Computed values

Compound; Theory; Remark; Result
indium phosphide/In0.5Al0.25Ga0.25As heterojunction (substrate: InP(001)); HSE06 with spin–orbit coupling; -; "conduction band step from InP to In0.5Al0.25Ga0.25As -0.0619 eV; valence band step from In0.5Al0.25Ga0.25As to InP -0.309 eV; calculated band gap of InP 1.38 eV; calculated band gap of In0.5Al0.25Ga0.25As 1.01 eV"
ZnS0.1875Te0.8125/indium phosphide heterojunction (substrate: InP(110)); HSE06 with spin–orbit coupling; this method failed a lab check: barrier for electrons; conduction band step from ZnS0.1875Te0.8125 to InP -0.793 eV
In0.5Al0.5P/In0.375Ga0.625P heterojunction (substrate: In0.375Ga0.625P(001)); HSE06 with spin–orbit coupling; -; "conduction band step from In0.5Al0.5P to In0.375Ga0.625P 0.085 eV; valence band step from In0.375Ga0.625P to In0.5Al0.5P -0.244 eV; calculated band gap of In0.5Al0.5P 2.217 eV; calculated band gap of In0.375Ga0.625P 2.057 eV"
Si0.875Sn0.125/germanium heterojunction (substrate: Ge(001)); HSE06 with spin–orbit coupling; -; "conduction band step from Si0.875Sn0.125 to Ge 0.484 eV; calculated band gap of Ge 0.716 eV"
Si0.71875Ge0.28125/Si0.84375Ge0.125Sn0.03125 on Si(001); HSE06 with spin–orbit coupling; -; "conduction band step from Si0.71875Ge0.28125 to Si0.84375Ge0.125Sn0.03125 -0.063 eV; valence band step from Si0.84375Ge0.125Sn0.03125 to Si0.71875Ge0.28125 0.042 eV; calculated band gap of Si0.71875Ge0.28125 0.915 eV; calculated band gap of Si0.84375Ge0.125Sn0.03125 0.894 eV"
AlAs0.875Sb0.125/In0.375Al0.625P0.9375Sb0.0625 heterojunction (substrate: GaAs(110)); HSE06 with spin–orbit coupling; -; "conduction band step from AlAs0.875Sb0.125 to In0.375Al0.625P0.9375Sb0.0625 0.021 eV; valence band step from In0.375Al0.625P0.9375Sb0.0625 to AlAs0.875Sb0.125 0.289 eV; calculated band gap of AlAs0.875Sb0.125 1.599 eV; calculated band gap of In0.375Al0.625P0.9375Sb0.0625 1.909 eV"
In0.6875Al0.3125As/InAs0.25P0.75 heterojunction (substrate: InP(001)); HSE06 with spin–orbit coupling; -; "conduction band step from In0.6875Al0.3125As to InAs0.25P0.75 -0.084 eV; valence band step from InAs0.25P0.75 to In0.6875Al0.3125As 0.175 eV; calculated band gap of In0.6875Al0.3125As 1.003 eV; calculated band gap of InAs0.25P0.75 1.094 eV"
In0.4375Ga0.5625P0.5625Sb0.4375/Cd0.8125Mg0.1875S heterojunction (substrate: InP(110)); HSE06 with spin–orbit coupling; this method failed a lab check: barrier for electrons; conduction band step from In0.4375Ga0.5625P0.5625Sb0.4375 to Cd0.8125Mg0.1875S -0.281 eV